According to r²SCAN, Hg3AuK (Cmcm) has a magnetic moment of 0.00 μB per formula unit. At the OFR2 level, NbTi2CrN4 (C2/m) (remark: another spin order may be lower) shows a net magnetic moment per formula unit of 1.27 μB. According to r²SCAN, BiZrHf (I4mm) has a net moment of 0.00 μB/formula unit. According to PBE+U, MnKCs2F6 (I4/mmm) has a total spin moment of 4.0 μB/formula unit.